Computed values

HgCdZn2Te4 (I-4), H interstitial (H_i)
functional: r2SCAN+rVV10, against HSE06's band edges
donor energy level below the bottom of the conduction band: 0.39 eV
defect acceptor level above the valence band edge: 1.03 eV
ionisation energy of the defect's deepest level with respect to the closer band edge: 0.39 eV
H⁺ interstitial formation energy at the valence band edge: 1.06 eV

Ca3Pb2SnTe6 (C2/m), H interstitial (H_i)
functional: r2SCAN+rVV10, against HSE06's band edges
donor energy level below the bottom of the conduction band: 1.27 eV
defect acceptor level above the valence band edge: 0.53 eV
ionisation energy of the defect's deepest level with respect to the closer band edge: 0.53 eV
H⁺ interstitial formation energy at the valence band edge: 1.47 eV

Zn2SiO4 phase IV, N interstitial (N_i)
functional: r2SCAN, against HSE06's band edges
donor energy level below the bottom of the conduction band: 2.85 eV
defect acceptor level above the valence band edge: 3.22 eV
ionisation energy of the defect's deepest level with respect to the closer band edge: 1.80 eV

Sc2O3 (R-3c), Cr on Sc's site
functional: r2SCAN, against HSE06's band edges
donor energy level below the bottom of the conduction band: 4.02 eV
defect acceptor level above the valence band edge: 5.02 eV
ionisation energy of the defect's deepest level with respect to the closer band edge: 2.01 eV
defect-related photoluminescence (PL) peak energy: 2.99 eV
classical barrier for nonradiative carrier capture: 2.18 eV

Be2PoTe (I-42d), H interstitial (H_i)
functional: r2SCAN, against HSE06's band edges
donor energy level below the bottom of the conduction band: 1.78 eV
defect acceptor level above the valence band edge: 0.60 eV
ionisation energy of the defect's deepest level with respect to the closer band edge: 0.60 eV
H⁺ interstitial formation energy at the valence band edge: 1.52 eV

ZrSnO4 (Cmmm), Cu interstitial (Cu_i)
functional: a hydrogen-like model (on r2SCAN's band mass)
remark: a hydrogen-like estimate
donor energy level below the bottom of the conduction band: 0.02 eV

ordered BeTe0.5Se0.5 (I-42d), H interstitial (H_i)
functional: r2SCAN, against HSE06's band edges
donor energy level below the bottom of the conduction band: 1.83 eV
defect acceptor level above the valence band edge: 1.13 eV
ionisation energy of the defect's deepest level with respect to the closer band edge: 1.13 eV
H⁺ interstitial formation energy at the valence band edge: 1.28 eV

MgBeTe2 (I-42d), Cd interstitial (Cd_i)
functional: r2SCAN+rVV10, against HSE06's band edges
donor energy level below the bottom of the conduction band: 1.16 eV
ionisation energy of the defect's deepest level with respect to the closer band edge: 1.18 eV

Zr2ON2 (C2/m), Ni interstitial (Ni_i)
functional: r2SCAN, against HSE06's band edges
donor energy level below the bottom of the conduction band: 0.58 eV
ionisation energy of the defect's deepest level with respect to the closer band edge: 1.26 eV

kyanite (Al2SiO5), As interstitial (As_i)
functional: r2SCAN, against HSE06's band edges
donor energy level below the bottom of the conduction band: 3.00 eV
defect acceptor level above the valence band edge: 4.70 eV
ionisation energy of the defect's deepest level with respect to the closer band edge: 3.67 eV

rutile TiO2 (P42/mnm), Fe on Ti's site
functional: r2SCAN, against HSE06's band edges
donor energy level below the bottom of the conduction band: 2.40 eV
defect acceptor level above the valence band edge: 1.12 eV
ionisation energy of the defect's deepest level with respect to the closer band edge: 1.12 eV

HgCd4S5 (R3m), interstitial H
functional: a hydrogen-like model (on r2SCAN's band mass)
remark: a hydrogen-like estimate
donor energy level below the bottom of the conduction band: 0.01 eV
ionisation energy of the defect's deepest level with respect to the closer band edge: 0.01 eV

Li4Ba3Cu2Ge2SiS12 (C2), P atom occupying a S lattice site (PS)
functional: r2SCAN, against HSE06's band edges
donor energy level below the bottom of the conduction band: 2.72 eV
defect acceptor level above the valence band edge: 1.53 eV
ionisation energy of the defect's deepest level with respect to the closer band edge: 1.53 eV
classical barrier for nonradiative carrier capture: 1.34 eV

AgHg2GaS4 (I-42m), Li interstitial (Li_i)
functional: a hydrogen-like model (on r2SCAN's band mass)
remark: a hydrogen-like estimate
donor energy level below the bottom of the conduction band: 0.01 eV
ionisation energy of the defect's deepest level with respect to the closer band edge: 0.01 eV

Bi2ZrO5 (Pnma), Pb on Bi's site
functional: r2SCAN, against HSE06's band edges
donor energy level below the bottom of the conduction band: 2.03 eV
ionisation energy of the defect's deepest level with respect to the closer band edge: 0.38 eV
defect acceptor level above the valence band edge: 0.38 eV

wadsleyite (Mg2SiO4) (Imma), Sb atom occupying a Si lattice site (SbSi)
functional: r2SCAN, against HSE06's band edges
donor energy level below the bottom of the conduction band: 3.30 eV
defect acceptor level above the valence band edge: 4.12 eV
ionisation energy of the defect's deepest level with respect to the closer band edge: 3.30 eV

CdAlSbTe (R3m), H interstitial (H_i)
functional: r2SCAN, against HSE06's band edges
donor energy level below the bottom of the conduction band: 0.72 eV
defect acceptor level above the valence band edge: 0.96 eV
ionisation energy of the defect's deepest level with respect to the closer band edge: 0.72 eV
H⁺ interstitial formation energy at the valence band edge: 0.91 eV

Ag2Ga2SeS3 (C2), vanadium atom occupying a Ga lattice site
functional: r2SCAN, against HSE06's band edges
donor energy level below the bottom of the conduction band: 1.41 eV
ionisation energy of the defect's deepest level with respect to the closer band edge: 0.62 eV

BaAg2Te2 (Pnma), interstitial H
functional: r2SCAN, against HSE06's band edges
donor energy level below the bottom of the conduction band: 0.88 eV
defect acceptor level above the valence band edge: 0.58 eV
ionisation energy of the defect's deepest level with respect to the closer band edge: 0.58 eV
H⁺ interstitial formation energy at the valence band edge: 1.36 eV

Sr9Sn3O2 (P-3m1), Br interstitial (Br_i)
functional: a hydrogen-like model (on r2SCAN's band mass)
remark: a hydrogen-like estimate
donor energy level below the bottom of the conduction band: 0.00 eV
ionisation energy of the defect's deepest level with respect to the closer band edge: 0.00 eV

BaSrO2 (R-3m), interstitial C
functional: r2SCAN, against HSE06's band edges
donor energy level below the bottom of the conduction band: 1.45 eV
defect acceptor level above the valence band edge: 3.29 eV
ionisation energy of the defect's deepest level with respect to the closer band edge: 1.45 eV

ordered CdTe0.5Se0.5 (P-4m2), P atom occupying a Se lattice site (PSe)
functional: r2SCAN+rVV10, against HSE06's band edges
donor energy level below the bottom of the conduction band: 1.35 eV
defect acceptor level above the valence band edge: 0.15 eV
ionisation energy of the defect's deepest level with respect to the closer band edge: 0.15 eV
defect-related photoluminescence (PL) peak energy: 1.13 eV
classical barrier for nonradiative carrier capture: 4.42 eV

ZnIn4P4S (R3m), H interstitial (H_i)
functional: r2SCAN, against HSE06's band edges
donor energy level below the bottom of the conduction band: 0.50 eV
ionisation energy of the defect's deepest level with respect to the closer band edge: 0.50 eV
defect acceptor level above the valence band edge: 0.83 eV
H⁺ interstitial formation energy at the valence band edge: 0.77 eV

LaYAl2O6 (Pmn21), interstitial Cu
functional: r2SCAN, against HSE06's band edges
donor energy level below the bottom of the conduction band: 1.08 eV
defect acceptor level above the valence band edge: 5.59 eV
ionisation energy of the defect's deepest level with respect to the closer band edge: 2.01 eV

GeSiO4 (P3121), interstitial H
functional: r2SCAN, against HSE06's band edges
donor energy level below the bottom of the conduction band: 1.89 eV
defect acceptor level above the valence band edge: 4.62 eV
ionisation energy of the defect's deepest level with respect to the closer band edge: 1.89 eV
H⁺ interstitial formation energy at the top of the valence band (chemical potential from H2 gas): -2.25 eV